Calculated properties

| formula | space group | method | remark | total spin moment [μB/formula unit] |
|---|---|---|---|---|
| CaSbO2I | P2_1/m, No. 11 | r²SCAN | - | 0.00 |
| C8H9BCuF6N4 | P4/nbm, No. 125 | r2SCAN+rVV10 | - | 0.00 |
| CaYNiF7 | Pca21 | r2SCAN+U | - | 0.00 |
| Li4CaAs2 | R-3m | r2SCAN+rVV10 | - | 0.00 |
| Rb3CuPd2F9 | C2/m | r²SCAN | - | 0.00 |
| SrCuGa | P6_3/mmc, No. 194 | r²SCAN | - | 0.00 |
| Nb4C3Br2 | P-3m1, No. 164 | vdW-DF3-opt2 | - | 0.00 |
| Fe2Ir4Au3 | C2/m, No. 12 | LDA | another spin order may be lower | 5.98 |
| Ti7Rh | C2/m, No. 12 | GGA-PBE | - | 0.00 |
| Ce2TeSeCl2 | P4mm, No. 99 | GGA-PBEsol | another spin order may be lower | 1.95 |
| TaCo3 | R-3m | GGA-PBEsol | - | 0.00 |
| Co8Pt3 | C2/m, No. 12 | vdW-DF2 | - | 14.29 |
| NiBe3 | P3m1, No. 156 | r²SCAN | - | 0.00 |
| ThTiO4 | P2/c, No. 13 | r²SCAN | - | 0.00 |
| CoMn3 | P4/nmm | r2SCAN+rVV10 | doubtful; another spin order may be lower | 3.66 |
| CsBaPt2As2 | P-6m2, No. 187 | r²SCAN | - | 0.45 |